First-principles data

## CsPZn in P6₃/mmc, No. 194
r2SCAN+rVV10 results
crystallographic density D_x: 4.58 g/cm^3
energy relative to competing phases: -79 meV atom⁻¹
E_coh: 2.55 eV atom⁻¹

## BaGe₂Ni₂ in Pnma, No. 62
DFT-r2SCAN results
crystallographic density D_x: 6.46 g/cm^3
energy relative to competing phases: -34 meV atom⁻¹
E_coh: 4.33 eV atom⁻¹
density of states at the Fermi energy: 0.36 per eV per atom

## As₄Ba₂Cd₂Mg in C2/m, No. 12
r2SCAN+rVV10 results
crystallographic density D_x: 5.68 g/cm^3
E_coh: 3.17 eV atom⁻¹

## Br₃I₃Rb₂ in P2₁/m, No. 11
r2SCAN+rVV10 results
crystallographic density D_x: 4.36 g/cm^3
energy relative to competing phases: 2 meV atom⁻¹
E_coh: 2.36 eV atom⁻¹

## GaKPt₂ in P3̄m1, No. 164
DFT-r2SCAN results
crystallographic density D_x: 7.73 g/cm^3
E_coh: 4.08 eV atom⁻¹
density of states at the Fermi energy: 0.42 per eV per atom

## Li6CuCo2O6F3 in P-31m
r2SCAN+U results
crystallographic density D_x: 4.29 g/cm^3
energy relative to competing phases: 9 meV atom⁻¹

## Ca₇GeNi in P6̄m2, No. 187
DFT-r2SCAN results
crystallographic density D_x: 2.07 g/cm^3
E_coh: 2.76 eV atom⁻¹

## BaBiGeMg in I4/mmm, No. 139
r2SCAN+rVV10 results
crystallographic density D_x: 5.89 g/cm^3
E_coh: 3.18 eV atom⁻¹
density of states at the Fermi energy: 0.638 per eV per atom